1. cubic NiZnAs (F-43m): r²SCAN+rVV10 density of states within about 0.2 eV of the Fermi level 0.429 states/eV per atom, mean Fermi velocity 6.844 10⁵ m/s, Drude plasma energy (mean over directions) 6.366 eV, resistivity times mean free path, ρλ (mean over directions) 9.222 10⁻¹⁶ Ω m²